Calculated properties

1. molybdenite (molybdenum(IV) sulfide) (P63/mmc), H dopant on a S site: r2SCAN+rVV10 with HSE06 band edges number of unpaired electrons per defect of charge +1 0.00, number of unpaired electrons per defect of charge 0 1, number of unpaired electrons per defect of charge -1 2
2. Fe3ZnC (R-3m): DFT-r2SCAN shear modulus G 92.8 GPa, E-modulus 234 GPa, Poisson's ratio σ 0.26, crystal density 7.18 g/cm3, K 160 GPa, AU 0.34
3. NpB12 (Fm-3m): DFT-r2SCAN magnetic polarization J 0.41 T, electron spin polarisation at εF 56 %
4. Sr2Cu4AgGe3 (P-4m2): DFT-r2SCAN ħω_p 4.27 eV, square root of the mean-square Fermi velocity 5.97 ×10⁵ m/s, electrical resistivity times electron MFP 17.1 ×10⁻¹⁶ Ω m², lowest Drude plasma frequency 2.25 eV, max. plasma freq. 4.98 eV, ρ × λ (best axis) 12.8 ×10⁻¹⁶ Ω m²